DFT results

[r²SCAN+rVV10] Cu3SF in P-1, #2: volume = 13.4 Å³/atom
[r2SCAN] PbAg2TlF8 in P2/m, #10: states at Fermi level with spin-orbit coupling = 0.29 per eV per atom
[r2SCAN] Zr2VAg in P4/mmm: absorption of a small sphere in water (400 to 700 nm) = 13 μm²/μm³, absorption of a small sphere in water (700 to 1350 nm) = 5.3 μm²/μm³
[r2SCAN] AgMgY in Pnma, #62: absorption of a small sphere in water (400 to 700 nm) = 28 μm²/μm³, absorption of a small sphere in water (700 to 1350 nm) = 4.5 μm²/μm³
[r²SCAN+rVV10] CuAsSe in Pnma, #62: formation energy = -0.16 eV/atom
[MACE-MPA-0 (machine-learned potential)] InCoSc3 in P6_3/mmc, #194, -2.4% axial strain along [1-100] at fixed cross-section: energy relative to the unstrained cell = 4.134 meV/atom, uniaxial stress, positive in tension = -2.771 GPa
[LDA] Ga5RuY in P4/mmm, #123: density of states within about 0.4 eV of the Fermi level = 0.339 states/eV per atom
[HSE06] BaCu₂GeS₄ in P3₁21, Nd-for-Cu substitution (remark: 4f levels left out): transition level above valence band (+2/0) = 1.31 eV, transition level below conduction band (+2/0) = 1.08 eV, transition level above valence band (0/-2) = 2.08 eV, transition level below conduction band (0/-2) = 0.30 eV
[r2SCAN] Zr4SnC2Te in P-6m2: field gradient Vzz (Sn) = -31.9 ×10²¹ V/m², field gradient's asymmetry (Sn) = 0.00, field gradient Vzz (C) = 0.15 ×10²¹ V/m², field gradient's asymmetry (C) = 0.00, field gradient Vzz (Te) = 11.4 ×10²¹ V/m², field gradient's asymmetry (Te) = 0.00
[r²SCAN+rVV10] SiSe in Cmc2_1, #36: rms displacement along one axis at 0 K (Si) = 0.051 Å, rms displacement along one axis at 0 K (Se) = 0.049 Å
[r²SCAN + spin-orbit coupling] TiHfS4 in P2/m, #10 (remark: The undoped crystal's own electrons and holes change the coefficient by 10 μV/K or more up to 10¹⁹ per cm³ at 600 K and up to 10¹⁹ at 900 K, and the second set's often at heavier doping and lower temperature too. Those values hang on the gap, and on giving electrons and holes the same relaxation time. r2SCAN usually makes a gap too narrow. HSE06 gives these bands a gap of 1.08 eV): undoped Seebeck coefficient with scattering by density of states (300 K) = -79 μV/K, undoped Seebeck coefficient with scattering by density of states (600 K) = 158 μV/K, undoped Seebeck coefficient with scattering by density of states (900 K) = 188 μV/K
[r2SCAN] Ta3Sb in Pm-3n, (211) surface: work function = 3.82 eV
[r2SCAN] normal spinel In2MgO4: field gradient's asymmetry (O) = 0.00, quadrupole coupling size (O) = 0.348 MHz, highest NQR line (O) = 0.104 MHz
[r2SCAN] Zr4TiZn in Cmmm: plasma frequency = 3.20 eV, rms Fermi velocity = 3.12 ×10⁵ m/s, resistivity times mean free path = 16.0 ×10⁻¹⁶ Ω m², lowest plasma frequency = 3.13 eV, highest plasma frequency = 3.28 eV, resistivity times mean free path along best axis = 14.9 ×10⁻¹⁶ Ω m²
[r2SCAN] ScHfSnC in P63mc (remark: metallic, and in good metals electrons carry most of the heat): bulk over shear modulus = 1.42, longitudinal sound speed = 5.34 km/s, transverse sound speed = 3.22 km/s, mean sound speed = 3.56 km/s, Debye temperature = 406 K, minimum lattice thermal conductivity = 0.96 W/(m K)
[Boltzmann equation in PET-MAD, on a structure that the potential relaxed and DFT didn't] In2CdSe4 in I-42m, #121, temperature: 300: share of the lattice thermal conductivity that is tunnelling between modes at 300 K by the Boltzmann equation in a learned potential = 1.79 %, share of the heat-carrying phonons' scattering that is by four-phonon collisions at 300 K by the Boltzmann equation in a learned potential = 12.9 %, free path beyond which half of the heat is carried at 300 K by the Boltzmann equation in a learned potential = 54.7 nm, lattice thermal conductivity along a at 300 K by the Boltzmann equation in a learned potential = 4.50 W/(m K), lattice thermal conductivity along b at 300 K by the Boltzmann equation in a learned potential = 4.50 W/(m K), lattice thermal conductivity along c at 300 K by the Boltzmann equation in a learned potential = 3.59 W/(m K)
[r²SCAN+U] NpLi2NaBr8 in P-1, #2: volume = 31.5 Å³/atom
[r2SCAN] permingeatite (Cu3SbSe4): unscreened plasma energy of free electrons = 1.80 eV, least unscreened plasma energy over polarisations = 1.52 eV, lowest plasmon = 17.46 eV, sunlight absorbed by an opaque piece = 66 %, daylight through a 10 nm film = 48 %, width of hyperbolic range = 0.00 eV
[r2SCAN] BiCdS2Cl in Pnma, at 300 K: lattice thermal conductivity (a) = 0.91 W/(m K), lattice thermal conductivity (b) = 1.6 W/(m K), lattice thermal conductivity (c) = 0.85 W/(m K)
[r²SCAN+rVV10] Al (111)/La4Ti3O12 (0001) junction (remark: this method failed a lab check: work of separation): work of separation = 0.978 J/m²
[TPSSh] ZrHf3S8 in R-3m, #166 (remark: doubtful: the step to a band edge, which was taken from another method's bands, may not hold here): calculated band gap = 1.59 eV
[r²SCAN+rVV10] antifluorite Rb2Se (111) in Fm-3m, #225: surface ionization energy = 3.19 eV
[r²SCAN+rVV10] SO3 (100) in P2_1/c, #14, terminated by half a plane of O, with half a plane of S, half a plane of O, half a plane of S, half a plane of O and 2 O beneath, from the bulk band edges: surface electron affinity = 3.58 eV
[HSE06, on the structure from r²SCAN, of the electrons alone, at long wavelengths] Ba3GaN3 in P63/m: refractive index in HSE06 = 2.415, birefringence in HSE06 = 0.390
[HSE06+D3(BJ)] ZrTe2Se in P2_1/m, #11: formation energy = -1.01 eV/atom
[r²SCAN with HSE06 band edges] TbLiSe2 in R-3m, #166, Br replacing Se (BrSe) (remark: further charges may be stable; 4f levels left out): transition level above valence band (+1/0) = 2.29 eV, transition level below conduction band (+1/0) = 0.02 eV
[PBEsol] Cr3As in Pm-3n, #223: volume = 11.6 Å³/atom
[r2SCAN] Zr3GeO in Cmcm, #63: elastic constant (C44) = 74.6 GPa, elastic constant (C55) = 103 GPa, elastic constant (C66) = 116 GPa
[r²SCAN with HSE06 band edges] SnGeO4 in Cmmm, Al on Ge's site (remark: further charges may be stable): emission width at 300 K (electron capture at charge 0) = 0.67 eV
[r²SCAN+U+rVV10] Ti4K4OBr12 in C2/m, #12: mean Bader basin volume (K) = 22.1 Å³, mean Bader basin volume (Ti) = 10.6 Å³, mean Bader basin volume (O) = 13.4 Å³, mean Bader basin volume (Br) = 37.8 Å³
[r2SCAN] TaCa3O6 in R-3, #148: mean Bader charge (Ca) = 1.59 e, mean Bader charge (Ta) = 3.00 e, mean Bader charge (O) = -1.30 e
[r²SCAN+rVV10] C14H18CuN4O14 in P-1, #2: calculated band gap = 1.56 eV